Computed values

DFT-PBE gives hexagonal close-packed Li a volume of the unit cell of 40.50 Å³, a number of atoms in the cell of 2 and a volume per atom of 20.25 Å³.
DFT-r2SCAN predicts that KI3Br2 in P21/m has a volume of the unit cell (Z = 2) of 542.9 Å³.